Calculated properties

With r²SCAN, we obtain for Tm2Ni12P7 [P-6] an intraband plasma frequency of 1.89 eV, a root-mean-square Fermi velocity of 1.84 ×10⁵ m/s, a ρλ of 28.7 ×10⁻¹⁶ Ω m², a minimum unscreened plasma frequency of 1.16 eV, a plasma frequency along the direction where it is highest of 2.83 eV and a ρλ product along the best axis of 14.0 ×10⁻¹⁶ Ω m². Calculations on Y2CoRuZn [Imm2] with r²SCAN yield an intraband plasma frequency of 3.20 eV, a root-mean-square Fermi velocity of 3.37 ×10⁵ m/s, a ρλ of 18.0 ×10⁻¹⁶ Ω m², a minimum unscreened plasma frequency of 2.36 eV, a plasma frequency along the direction where it is highest of 3.78 eV and a ρλ product along the best axis of 13.2 ×10⁻¹⁶ Ω m². With r²SCAN, we obtain for Ag3Zn5 [Cmmm] an intraband plasma frequency of 8.40 eV, a root-mean-square Fermi velocity of 14.0 ×10⁵ m/s, a ρλ of 10.0 ×10⁻¹⁶ Ω m², a minimum unscreened plasma frequency of 8.22 eV, a plasma frequency along the direction where it is highest of 8.58 eV and a ρλ product along the best axis of 9.44 ×10⁻¹⁶ Ω m². Calculations on Hf3IrC [Cmcm] with r²SCAN yield an intraband plasma frequency of 2.63 eV, a root-mean-square Fermi velocity of 2.39 ×10⁵ m/s, a ρλ of 19.3 ×10⁻¹⁶ Ω m², a minimum unscreened plasma frequency of 1.85 eV, a plasma frequency along the direction where it is highest of 3.66 eV and a ρλ product along the best axis of 11.3 ×10⁻¹⁶ Ω m².